{"compound": "YB12", "space_group": "Fm-3m", "method": "r2SCAN meta-GGA", "unit cell volume (Z = 4) [Å³]": 420.2}
{"compound": "TaTiMo10", "space_group": "#2", "method": "r2SCAN meta-GGA", "unit cell volume [Å³]": 189.5, "number of atoms in the cell": 12, "volume per atom [Å³]": 15.79}